First-principles data

r2SCAN gives tetragonal RhAl (P4/mmm, #123) a unit cell volume (Z = 1) of 26.40 Å³.
r2SCAN predicts that Y2Ta4Co3C3 (C2/c) has a cell volume (Z = 4) of 696.0 Å³.
PET-OMAD-S (machine-learned potential) gives tetragonal AuAgIn4 (P4/mmm, #123) a unit cell volume of 140.3 Å³ and a number of atoms in the cell of 6.
optB88-vdW predicts that orthorhombic ZnSiN2 (Pna21) has a volume of the unit cell (Z = 4) of 168.8 Å³.
r2SCAN+rVV10 gives Rb3CeNp2S6 (C2/m) a cell volume V of 694.1 Å³ and a number of formula units Z of 2.
SevenNet-l3i5 (machine-learned potential) predicts that trigonal InSiO3 (P-31m, #162) has a cell volume V (10 atoms) of 137.1 Å³.
r2SCAN predicts that orthorhombic Sr4AuZn3 (Pmm2, #25) has a unit-cell volume (8 atoms) of 246.8 Å³.
r2SCAN gives tetragonal Ti2Ni2InSb (P-4m2, #115) a unit-cell volume (Z = 1) of 103.0 Å³ and a volume per atom of 17.16 Å³.
r2SCAN gives orthorhombic Y3BC3 (Cmcm, #63) a cell volume V (Z = 4) of 424.5 Å³.
OFR2 gives tetragonal HfTiMnPt (P4mm, #99) a conventional cell volume (Z = 1) of 61.24 Å³.
r2SCAN gives orthorhombic Bi2WO6 (Pca21, #29) a volume of the unit cell of 501.5 Å³ and a number of atoms in the cell of 36.
r2SCAN predicts that monoclinic Ta2WMo6 (C2/m, #12) has a unit-cell volume of 290.1 Å³, a number of formula units Z of 2 and a volume per atom of 16.12 Å³.